Simulation summary

- WTi$_{2}$O$_{6}$ [P-31m]: HSEsol magnetic moment per formula unit 2.00 μB
- barium bromide (BaBr$_{2}$) [P-6]: r²SCAN+rVV10 magnetic moment per formula unit 0.00 μB
- Ti9V4Si [P63/mmc]: DFT-PBE magnetic moment per formula unit 0.00 μB
- Eu2Mo2Ni15 [R-3m]: PBE+U (remark: another spin order may be lower) magnetic moment per formula unit 9.99 μB
- HgCd$_{4}$TeSe$_{4}$ [I-4]: r²SCAN+rVV10 magnetic moment per formula unit 0.00 μB
- molybdenum dioxide (MoO$_{2}$) [Pnma]: r²SCAN+U magnetic moment per formula unit 2.00 μB
- LiAlTi$_{2}$V$_{2}$O$_{8}$ [C222$_{1}$]: r²SCAN+U magnetic moment per formula unit 0.00 μB
- dicobalt silicide (Co$_{2}$Si) [Fm-3m]: DFT-PBE magnetic moment per formula unit 0.49 μB